compound & symmetry & system & method & remark & result \\
\hline
YAgSnS₄ & Imma & - & DFT (r2SCAN) & - & pressure coefficient of the band gap dE_g/dP 21.9 meV/GPa; computed derivative of the band gap with respect to ln V -1.39 eV; computed dE_g^dir/d ln V -1.39 eV; incompressibility K 63.2 GPa \\
La₃YO₆ & R3̄ & - & DFT (r2SCAN) & - & pressure shift rate of the highest-frequency vibrational mode 5.4 cm-1/GPa; Grüneisen parameter of the highest-frequency mode 1.21; lowest mode Grüneisen constant from 50 cm-1 upwards -0.7; K0 125 GPa \\
K₄PdP₂S₈ & P1̄ & - & hybrid DFT (HSE06) & - & high-frequency dielectric constant ε∞ 3.83; refractive index 1.96; linear birefringence 0.277; optical reflectivity at photon energies below Eg 0.105; high-frequency polarizability α∞ 44.0 Å³ per formula unit \\
CaLaPd₄Sn₂ & P6̄m2 & - & DFT (r2SCAN) & - & computed SOC-corrected band gap 0.00 eV \\
(101̄2)-oriented GdPdSb surface & P6₃mc & top layer half a layer of Pd, then Sb & DFT (r2SCAN) & - & mean surface excess energy per unit area 1.04 J m⁻²; average isotropic surface stress (positive = tensile) 0.8 N/m \\
Li11Ti24N36 & Cmmm & - & DFT (r2SCAN) & - & magnetic moment 0.00 μB/atom \\
Na₂TlAgBr₆ & R3 & - & r2SCAN+rVV10 & - & computed direct band gap 0.73 eV; computed SOC-corrected band gap 0.73 eV \\
C₁₂H₈Br₂N₄Ni & Fdd2 & - & r2SCAN+rVV10 shifted to the HSE06 gap & - & direct absorption onset at α = 1 μm⁻¹ 3.70 eV; computed energy difference ΔE (absorption onset minus band gap) 0.68 eV; direct absorption onset at α = 10 μm⁻¹ 4.19 eV; direct-transition absorption coefficient α(589 nm) 0.00 per μm; theoretical maximum power conversion efficiency of a 0.5 μm thick solar cell from direct absorption 0.6 % \\
FeNiZn & I4mm & - & DFT (r2SCAN) & - & second-order elastic constant C11 287 GPa; second-order elastic constant C12 56.7 GPa; second-order elastic constant C13 130 GPa; second-order elastic constant C33 209 GPa; second-order elastic constant C44 110 GPa; second-order elastic constant C66 39.7 GPa \\
GdY7O12 & I212121 & - & r2SCAN shifted to the HSE06 gap & - & direct absorption onset at α = 1 μm⁻¹ 5.69 eV; computed energy difference ΔE (absorption onset minus band gap) 0.17 eV; direct absorption onset at α = 10 μm⁻¹ 6.43 eV; direct-transition absorption coefficient α(589 nm) 0.00 per μm; theoretical maximum power conversion efficiency of a 0.5 μm thick solar cell from direct absorption 0.0 % \\
Na₂TlOsBr₈ & P2/m & - & r2SCAN+rVV10 shifted to the HSE06 gap & - & direct absorption onset at α = 10 μm⁻¹ 1.63 eV; theoretical maximum power conversion efficiency of a 0.5 μm thick solar cell from direct absorption 25.5 % \\
diamond cubic Si & Fd-3m & Pt on Si's site next to Zn on Si's site & DFT (r2SCAN) & at or just beyond a band edge in HSE06 & trap level Et − Ev (−2/−1) 1.05 eV \\